Calculated properties

Q: What does r²SCAN+rVV10 shifted to the HSE06 gap give for monoclinic Br2DyI in C2/m, no. 12 (remark: 4f levels left out)?
A: The direct optical absorption onset E_onset at 1 μm⁻¹ is 4.53 eV, the calculated optical absorption onset relative to Eg is 0.37 eV, the direct optical absorption onset E_onset at 10 μm⁻¹ is 4.66 eV, the linear absorption coefficient (direct transitions, 589 nm) is 0.00 per μm and the maximum theoretical PV efficiency for a 0.5-micrometer-thick absorber (direct absorption only) is 0.0 %.

Q: What does DFT-r2SCAN give for orthorhombic Ga3Sc2Zn in Fmmm, no. 69?
A: The ε2 at 3 eV excluding the intraband (Drude) term is 17 and the ε2 at 5 eV excluding the intraband (Drude) term is 12.

Task: estimate the DFT-r2SCAN result for tetragonal GaScSr in P4/nmm, no. 129.
Answer: strontium 4d density of states at the Fermi energy per eV per strontium atom 0.26, scandium 3d density of states at the Fermi energy per eV per scandium atom 0.62, gallium 4s density of states at the Fermi energy per eV per gallium atom 0.021 and gallium 4p density of states at the Fermi energy per eV per gallium atom 0.36

Task: estimate the r²SCAN+rVV10 result for monoclinic BaBiGdO6Sr in P21, no. 4.
Answer: formation energy per atom -2.7 eV/atom

Task: estimate the DFT-r2SCAN result for a (10-12) slab of hexagonal AuGeTb in P63mc, no. 186 (outermost layer half a plane of Au, subsurface Ge).
Answer: work function φ 4.3 eV

Q: What does DFT-r2SCAN give for tetragonal H5KLi2Sr in P4/mmm, no. 123?
A: The 3p-projected electron count per K site in the occupied bands is 6.0, the mean energy of the filled potassium 3p states measured from the valence band edge is -13.92 eV, the 1s-projected electron count per H site in the occupied bands is 1.6 and the mean energy of the filled hydrogen 1s states measured from the valence band edge is -2.30 eV.

Task: estimate the DFT-r2SCAN result for Co2RuZnN in P4/mmm.
Answer: reflectance at 450 nm 44 %, reflectance at 550 nm 56 %, reflectance at 633 nm 59 % and reflectance at 650 nm 59 %

Q: What does DFT-r2SCAN give for tetragonal NiRh3Zn4 in P4/mmm, no. 123?
A: The main component Vzz of the EFG tensor at Ni is -2.02 ×10²¹ V/m², the Ni quadrupolar asymmetry parameter ηQ is 0.00, the abs(CQ) for Ni is 7.92 MHz and the highest Ni NQR frequency is 3.96 MHz.

Q: What does r²SCAN+rVV10 give for Rb2MgPaSe4 in P2/m?
A: The electron DOS mass mde is 8.2 m₀, the CB effective density of states at 300 K is 5.9e+20 cm⁻³, the ΔE to next CB (same spin) is 0.09 eV, the hole DOS effective mass is 19 m₀, the VB effective density of states at 300 K is 2e+21 cm⁻³ and the valence-band separation Ev1 − Ev2 within the VBM spin channel is 0.07 eV.

Task: estimate the r²SCANh result for monoclinic CaNb2O12SrTa2 in P21, no. 4.
Answer: total magnetic moment per atom 0.0 Bohr magnetons per atom

Q: What does DFT-r2SCAN give for monoclinic MgPdS12Ti6 in C2/m, no. 12?
A: The palladium 4d density of states at the Fermi energy per eV per palladium atom is 0.44, the titanium 3d density of states at the Fermi energy per eV per titanium atom is 1.16 and the sulfur 3p density of states at the Fermi energy per eV per sulfur atom is 0.12.

Q: What does r²SCAN+rVV10 give for triclinic C12H15NOS in P-1, no. 2?
A: The average partial charge on carbon by Bader partitioning is 0.11 e, the average partial charge on hydrogen by Bader partitioning is 0.08 e, the average partial charge on oxygen by Bader partitioning is -1.22 e, the average partial charge on nitrogen by Bader partitioning is -1.37 e and the average partial charge on sulfur by Bader partitioning is 0.08 e.

Q: What does DFT-r2SCAN give for Ca12Au5N2 in C2/m?
A: The D(EF) is 0.36 per eV per atom.

Task: estimate the DFT-HSE06 result for interstitial O (O_i) in monoclinic O3SeSr in P21/m, no. 11 (remark: further charges may be stable).
Answer: (2+/0) thermodynamic transition level above the valence band edge 0.62 eV, (2+/0) thermodynamic transition level below the conduction band edge 4.53 eV, acceptor ionization energy (0/-) 2.46 eV, (0/-) thermodynamic transition level below the conduction band edge 2.69 eV, (-/2-) thermodynamic transition level above the valence band edge 3.21 eV and (-/2-) thermodynamic transition level below the conduction band edge 1.94 eV

Task: estimate the r²SCAN+U result for Ba2CoGe2O7 in P-421m (at 300 K).
Answer: frequency at 50% cumulative lattice thermal conductivity for 100 nm grains 49 cm^-1 and frequency at 90% cumulative lattice thermal conductivity for 100 nm grains 316 cm^-1

Q: What does r²SCAN with independent particles and HSE06's gap, where absorption reaches 1 per μm give for LaMg2NbN4 in I-42m (remark: by direct transitions alone, 0.22 eV above the indirect gap)?
A: The photon energy at which the absorption coefficient reaches 1 μm⁻¹ is 3.89 eV.

Q: What does DFT-r2SCAN give for trigonal Mo2NiP4V in P-3m1, no. 164?
A: The avg. spin mag. moment per V (own + induced) is 0.94 μ_B.

Task: estimate the DFT-r2SCAN result for tetragonal Rh2Si2U in I4/mmm, no. 139.
Answer: ρλ along the worst axis 43.1 ×10⁻¹⁶ Ω m²

Q: What does DFT-r2SCAN give for Ba2SrCaAu in P4/mmm?
A: The reflectance at 450 nm is 53 %, the reflectance at 550 nm is 59 %, the reflectance at 633 nm is 69 % and the reflectance at 650 nm is 70 %.

Task: estimate the DFT-r2SCAN result for cubic Ba2O6ReTb in Fm-3m, no. 225.
Answer: real part of the relative permittivity at 633 nm 2.7 and ε″(633 nm) 0.06

Q: What does DFT-r2SCAN give for rhombohedral Ag2Al6Ca3In in R-3m, no. 166?
A: The λ_dip (reflectance) is 400 nm and the dip reflectivity R_dip is 56 %.

Task: estimate the DFT-r2SCAN result for BiW2O6 in C2/c.
Answer: mass density 9.75 g/cm3, formation energy with respect to competing phases 105 meV/atom and electronic density of states at the Fermi level N(EF) 0.35 per eV per atom

Q: What does r²SCAN+rVV10 with HSE06 band edges give for Li on Mg's site in Ca5MgTe6 in C2/m (in the growth that favours it most)?
A: The formation energy at the VBM for charge state +1 is 1.46 eV, the formation energy at the VBM for charge state 0 is 0.84 eV and the formation energy at the VBM for charge state -1 is 0.88 eV.

Q: What does r²SCAN + spin-orbit coupling give for hole transport in orthorhombic Al2Se4Sr in Cccm, no. 66?
A: The Seebeck coefficient (1e+18 cm⁻³ doping, 600 K) is 702 μV/K, the Seebeck coefficient (1e+19 cm⁻³ doping, 600 K) is 504 μV/K, the Seebeck coefficient (1e+20 cm⁻³ doping, 600 K) is 307 μV/K and the Seebeck coefficient (1e+21 cm⁻³ doping, 600 K) is 121 μV/K.